| crystal | space group | method | remark | result |
|---|---|---|---|---|
| RaIn4Se7 | Pc, No. 7 | DFT (r2SCAN) | - | total spin moment 0.00 μB per formula unit |
| TiTaCo3Ir | R3m, No. 160 | hybrid DFT (HSE06) | another spin order may be lower | total magnetic moment per formula unit 5.77 μB |
| Ta4S | P4/nmm, No. 129 | r2SCAN+rVV10 | - | magnetic moment per formula unit 0.00 μB |
| BiIn3S6 | C2/m, No. 12 | r2SCAN+rVV10 | - | total spin moment 0.00 μB/formula unit |
| Hg12Ga | Im-3, No. 204 | DFT (r2SCAN) | - | total magnetic moment 0.00 μB/formula unit |
| Mn2FeGa3 | C2/m, No. 12 | DFT (r2SCAN) | - | magnetic moment 0.00 μB/formula unit |
| olivine LiFeAsO4 | Pnma | PBE+U | not the ground state | net magnetic moment 4.00 μB/formula unit |
| Li4RaBaTe4 | Cmmm, No. 65 | HSEsol | - | net magnetic moment 0.00 μB/formula unit |
| CrNbO4 | Cmmm | DFT (PBEsol) | other calculations of this phase find no net moment | magnetic moment per formula unit 2.99 μB |
| HfMnAl2 | P4/mmm, No. 123 | DFT (r2SCAN) | - | total spin moment per formula unit 0.00 μB |
| CsBaZn2Sb4 | P4mm, No. 99 | r2SCAN+rVV10 | - | net magnetic moment per formula unit 0.00 μB |
| K2SrMnV2O8 | P-3m1, No. 164 | N12 | another spin order may be lower | net moment 5.00 μB/formula unit |
| Fe3Ir | Pmmn, No. 59 | optB88-vdW | - | magnetic moment 0.00 μB per formula unit |
| VSnSe4 | P2/m, No. 10 | PBE+D3(BJ) | another spin order may be lower | magnetic moment 0.82 μB/formula unit |
| AgAuBr4 | I4/mcm | r2SCAN+rVV10 | - | total magnetic moment 0.00 μB per formula unit |
| Sb2O3 | Fd-3m | DFT (r2SCAN) | - | net moment per formula unit 0.00 μB |